When a neutral Sr vacancy (8-fold site) in Sr3IrO6 in P21/c (40-atom cell) is calculated with optB88-vdW (remark: not the ground state; doubtful: the moment doesn't fit the electron count, so bands are partly filled on this k-mesh), the net magnetic moment of the simulation cell (spin only) is 9.843 μB and the max. atomic spin moment m_s is 1.373 μB.
We ran HSE06 hybrid DFT on Mn incorporated on the Al sublattice in CuAlTe2 (copper aluminium ditelluride) in I-42d, tetragonal (substitution level 1/10) and found that its net magnetic moment of the simulation cell (spin only) is 4 μB and its max. atomic spin moment m_s is 4.423 μB.
We ran vdW-DF-C09 on Ga incorporated on the Mn sublattice (next to 4 Co and 4 Mn) in Al1 Co1 Mn2 in F-43m, cubic (substitution level 1/16) (remark: doubtful: the moment doesn't fit the electron count, so bands are partly filled on this k-mesh) and found that its net magnetic moment of the simulation cell (spin only) is 51.85 μB and its max. atomic spin moment m_s is 2.994 μB.
We ran r²SCAN+D4 on Te incorporated on the Bi sublattice in Au1 Bi1 K1 Rb1 in Ama2, orthorhombic (substitution level 1/8) (remark: doubtful) and found that its net magnetic moment of the simulation cell (spin only) is 0.499 μB and its max. atomic spin moment m_s is 0.040 μB.
We ran r2SCAN meta-GGA on vanadium incorporated on the Cr sublattice in Cr2 H4 K2 Mg1 O10 in P-1, triclinic (substitution level 1/6) (remark: doubtful: the cell isn't fully relaxed) and found that its net magnetic moment of the simulation cell (spin only) is 1 μB and its max. atomic spin moment m_s is 0.520 μB.
We ran r²SCAN+rVV10 on Sn substituting for W in SrWO4 in C2/c (1 in 4) and found that its net magnetic moment of the simulation cell (spin only) is 2 μB and its max. atomic spin moment m_s is 0.783 μB.
When a neutral As-on-Gd antisite defect in As1 Gd1 O1 Zn1 in P4/nmm, tetragonal (supercell of 32 atoms) is calculated with DFT (PBEsol), the net magnetic moment of the simulation cell (spin only) is 49 μB and the max. atomic spin moment m_s is 6.839 μB.
We ran TM on Sn incorporated on the Nb sublattice in Ba2AlNbO6 (barium aluminum niobate) in Fm-3m, cubic (substitution level 1/4) (remark: doubtful) and found that its net magnetic moment of the simulation cell (spin only) is 0.001 μB and its max. atomic spin moment m_s is 0.000 μB.
When a neutral F vacancy defect (site 8 of 10) in Cr1 F5 S1 Zn1 in P1, triclinic (supercell of 32 atoms) is calculated with r2SCAN meta-GGA, the net magnetic moment of the simulation cell (spin only) is 13 μB and the max. atomic spin moment m_s is 2.576 μB.
We ran DFT (PBEsol) on Bi incorporated on the Te sublattice (site 5 of 7) in Cd5 Te7 Zn2 in R3m, rhombohedral (substitution level 1/21) (remark: doubtful: the moment doesn't fit the electron count, so bands are partly filled on this k-mesh) and found that its net magnetic moment of the simulation cell (spin only) is 0.555 μB and its max. atomic spin moment m_s is 0.107 μB.
When N substituting for O (site 3 of 3) in MgLa2HfO6 in P21/c (4.17% N) is calculated with SCAN+rVV10, the net magnetic moment of the simulation cell (spin only) is 1 μB and the max. atomic spin moment m_s is 0.540 μB.
We ran GAM on a neutral Ge vacancy (6-fold site) in Sn3Ge2SiN8 in R3m (56-atom cell) (remark: doubtful: the moment doesn't fit the electron count, so bands are partly filled on this k-mesh) and found that its net magnetic moment of the simulation cell (spin only) is 3.75 μB and its max. atomic spin moment m_s is 0.449 μB.
When a neutral Al interstitial in MgAl2Se4 in I-4 (35-atom cell) is calculated with DFT (PBEsol), the net magnetic moment of the simulation cell (spin only) is 0.931 μB and the max. atomic spin moment m_s is 0.175 μB.
When N incorporated on the O sublattice in Ba2 La1 O6 Ta1 in R-3, rhombohedral (substitution level 1/18) is calculated with DFT (PBEsol), the net magnetic moment of the simulation cell (spin only) is 1 μB and the max. atomic spin moment m_s is 0.614 μB.
We ran r²SCAN+rVV10 on a neutral Sc vacancy defect in YScO3 (yttrium orthoscandate) in R-3, rhombohedral (supercell of 40 atoms) and found that its net magnetic moment of the simulation cell (spin only) is 3 μB and its max. atomic spin moment m_s is 0.579 μB.
When a neutral La vacancy defect (site 2 of 3) in La3 Lu1 O6 in Pm, monoclinic (supercell of 30 atoms) is calculated with r²SCAN+D3(BJ) (remark: doubtful), the net magnetic moment of the simulation cell (spin only) is 3 μB.
We ran r²SCAN+D3(BJ) on Mg8 P1 Se7 in Cm, monoclinic (distant pair) and found that its net magnetic moment of the simulation cell (spin only) is 2 μB and its max. atomic spin moment m_s is 0.329 μB.
When a neutral S vacancy defect (site 2 of 2) in Pb4 S3 Se1 in R-3m, rhombohedral (supercell of 32 atoms) is calculated with DFT-LDA, the net magnetic moment of the simulation cell (spin only) is 0.000 μB and the max. atomic spin moment m_s is 0.000 μB.
When Ge substituting for Si in CrSiTe3 in R-3 (1 in 6) is calculated with rev-vdW-DF2, the net magnetic moment of the simulation cell (spin only) is 18 μB and the max. atomic spin moment m_s is 3.027 μB.
We ran rVV10 on a neutral Nb vacancy in NbOCl2Br in C2 (30-atom cell) and found that its net magnetic moment of the simulation cell (spin only) is 1 μB and its max. atomic spin moment m_s is 0.476 μB.
When a neutral Ba-on-K antisite defect in Ba1 K2 Mo2 O8 in R-3m, rhombohedral (supercell of 26 atoms) is calculated with AM05, the net magnetic moment of the simulation cell (spin only) is 0.973 μB and the max. atomic spin moment m_s is 0.310 μB.
We ran SCAN+rVV10 on Sc incorporated on the Nb sublattice (3-fold site) in Ba5 Nb4 O15 in P-3m1, trigonal (substitution level 1/4) and found that its net magnetic moment of the simulation cell (spin only) is 2.003 μB and its max. atomic spin moment m_s is 0.559 μB.
We ran r2SCAN meta-GGA on Br incorporated on the Se sublattice in Na2 Rb1 Se4 Ta1 in I-42m, tetragonal (substitution level 1/16) (remark: doubtful) and found that its net magnetic moment of the simulation cell (spin only) is 1 μB.